Na4Zn2GeSi (Amm2) / DFT (r2SCAN) / Fermi-level density of states 0.058 per eV per atom